Calculated properties

Task: estimate the r2SCAN+SOC result for CdZnSSe(110) surface (Pmn21) (film thickness 14.0 Å) (remark: doubtful: it includes the strain energy of another functional's geometry).
Answer: surface energy per unit area 0.4 J m⁻²

Task: estimate the r2SCAN, intrinsic part, bands filled at 300 K result for GaPbBi (I4mm).
Answer: collinear spin Hall conductivity from r2SCAN with spins parallel to the spin current 225 ħ/e S/cm and σ_SH (r2SCAN) 791 ħ/e S/cm